Simulation summary

Calculations on Hf3Zr2SnSb3 (Cmcm, No. 63) with DFT-r2SCAN yield a volumetric mass density of 10.14 g/cm3, an atomisation energy per atom of 5.21 eV atom⁻¹ and a total density of states (TDOS) at EF of 0.57 per eV per atom.

Calculations on HfGe2O6 (P-31m) with DFT-r2SCAN yield a volumetric mass density of 7.50 g/cm3, a formation energy ΔEcp relative to the most competing phases of 28 meV atom⁻¹ and an atomisation energy per atom of 5.93 eV atom⁻¹.

Calculations on Hf3Mo3BeAs2 (P-62m, No. 189) with DFT-r2SCAN yield a volumetric mass density of 11.13 g/cm3, a formation energy ΔEcp relative to the most competing phases of 45 meV atom⁻¹, an atomisation energy per atom of 5.63 eV atom⁻¹ and a total density of states (TDOS) at EF of 0.94 per eV per atom.

With DFT-r2SCAN, we obtain for BaIn2Ga2 (I4/mmm, No. 139) a volumetric mass density of 6.29 g/cm3, a formation energy ΔEcp relative to the most competing phases of 42 meV atom⁻¹, an atomisation energy per atom of 2.97 eV atom⁻¹ and a total density of states (TDOS) at EF of 0.34 per eV per atom.

Experiment gives Mn2F5 (phase not stated) a density of 3.93 g/cm³ (powder, X-ray density from the cell, X-ray diffraction). With r2SCAN+U, we obtain for Mn2F5 (C2/m, No. 12) a volumetric mass density of 3.65 g/cm3.

With DFT-r2SCAN, we obtain for Sc4C3 (I-43d, No. 220) a volumetric mass density of 3.84 g/cm3, a formation energy ΔEcp relative to the most competing phases of -56 meV atom⁻¹ and an atomisation energy per atom of 6.21 eV atom⁻¹.

Calculations on ZnMoN2 (P6_3mc, No. 186) with DFT-r2SCAN yield a volumetric mass density of 7.52 g/cm3, a formation energy ΔEcp relative to the most competing phases of 15 meV atom⁻¹ and an atomisation energy per atom of 4.59 eV atom⁻¹.

With r2SCAN+rVV10, we obtain for Th3C16 (C2, No. 5) (no spin) a volumetric mass density of 6.76 g/cm3, an atomisation energy per atom of 7.63 eV atom⁻¹ and a total density of states (TDOS) at EF of 0.276 per eV per atom.

With r2SCAN+U, we obtain for NaCoAlF6 (R3) a volumetric mass density of 3.48 g/cm3 and a formation energy ΔEcp relative to the most competing phases of 31 meV atom⁻¹.

With DFT-r2SCAN, we obtain for MoMnP (P-62m, No. 189) a volumetric mass density of 7.88 g/cm3, a formation energy ΔEcp relative to the most competing phases of 21 meV atom⁻¹, an atomisation energy per atom of 4.57 eV atom⁻¹ and a total density of states (TDOS) at EF of 0.45 per eV per atom.

Calculations on BaIrPdAs2 (I4/mmm) with DFT-r2SCAN yield a volumetric mass density of 8.86 g/cm3, a formation energy ΔEcp relative to the most competing phases of 18 meV atom⁻¹, an atomisation energy per atom of 4.59 eV atom⁻¹ and a total density of states (TDOS) at EF of 0.60 per eV per atom.

With DFT-r2SCAN, we obtain for Au4Si (I-42m, No. 121) a volumetric mass density of 15.03 g/cm3, a formation energy ΔEcp relative to the most competing phases of -15 meV atom⁻¹, an atomisation energy per atom of 3.69 eV atom⁻¹ and a total density of states (TDOS) at EF of 0.10 per eV per atom.